crystal; space group; method; cell volume V [Å³]; number of atoms in the cell
yttrium zirconium ruthenium nitride (Y4ZrRu2N); C2/c, monoclinic; DFT (r2SCAN); 679.4; 32